First-principles data

We ran r²SCAN on Ca3Mg2Ag6 (Im-3m) and found that its per-atom electron population of the occupied Ag(4d) states is 9.9 and its Ag 4d-band center vs. EF (occupied states) is -5.17 eV.
We ran r²SCAN on AgAl6Ba (#123) and found that its per-atom electron population of the occupied Ba(5p) states is 5.9, its Ba 5p-band center vs. EF (occupied states) is -13.44 eV, its per-atom electron population of the occupied Ag(4d) states is 9.7, its Ag 4d-band center vs. EF (occupied states) is -6.26 eV, its per-atom electron population of the occupied Al(3p) states is 2.3 and its Al 3p-band center vs. EF (occupied states) is -3.05 eV.
We ran r²SCAN+U on CrO9Sr3Ti2 (#12) and found that its per-atom electron population of the occupied Cr(3d) states is 3.9, its occupied Cr 3d band centre relative to the VBM is -3.19 eV, its per-atom electron population of the occupied Ti(3d) states is 2.0, its occupied Ti 3d band centre relative to the VBM is -3.61 eV, its per-atom electron population of the occupied O(2p) states is 5.1 and its occupied O 2p band centre relative to the VBM is -2.59 eV.
When CuCr4GeS8 (F-43m) is calculated with r²SCAN, the per-atom electron population of the occupied Ge(4p) states is 2.0, the per-atom electron population of the occupied S(3p) states is 4.7 and the S 3p-band center vs. EF (occupied states) is -4.34 eV.